Computed values

| formula | symmetry | theory | distance between the nearest tantalum and carbon atoms [Å] | distance between the nearest tantalum and arsenic atoms [Å] | distance between the nearest tantalum and aluminum atoms [Å] |
|---|---|---|---|---|---|
| Ta4AlC2As | P-6m2 | r²SCAN | 2.19 | 2.64 | 2.85 |